## MnGe4Se5 [I4]
N12 results
remark: not the ground state
volume of the unit cell (20 atoms): 431.8 Å³

## Y₂GaSnGe [Cm, #8]
HSEsol results
volume of the unit cell: 228.0 Å³
number of atoms in the cell: 10
volume per atom: 22.80 Å³

## W₂GeSi [Fm-3m, #225]
r2SCAN meta-GGA results
volume of the unit cell (16 atoms): 233.2 Å³

## CdI2-type SnSe₂
PBE+D3(BJ) results
volume of the unit cell: 76.80 Å³
number of atoms in the cell: 3

## MnFe₃Se₄ [P-42m, #111]
DFT (PBEsol) results
volume of the unit cell (Z = 1): 150.5 Å³
volume per atom: 18.81 Å³

## TiNbSnN [P-6m2, #187]
r2SCAN meta-GGA results
volume of the unit cell: 119.8 Å³
number of atoms in the cell: 8
volume per atom: 14.98 Å³

## BiSnF₅ [Pmn2₁, #31]
r2SCAN+rVV10 results
volume of the unit cell: 828.2 Å³
number of atoms in the cell: 56
volume per atom: 14.79 Å³

## Pb2MnO4 [P42/mbc]
r2SCAN meta-GGA results
volume of the unit cell: 431.5 Å³
number of formula units Z: 4

## CsNbO₂F₂ [Pc, #7]
r2SCAN meta-GGA results
volume of the unit cell: 204.4 Å³
number of formula units Z: 2
volume per atom: 17.03 Å³

## GaN
PET-MAD-S 1.6 (machine-learned potential) results
volume of the unit cell: 45.48 Å³
number of atoms in the cell: 4
volume per atom: 11.37 Å³

## Ti₅Nb₄Ga [P4/mmm, #123]
DFT (PBE) results
volume of the unit cell (10 atoms): 171.9 Å³

## SrNi₃B₃ [P-1, #2]
r2SCAN meta-GGA results
volume of the unit cell: 181.9 Å³
number of atoms in the cell: 14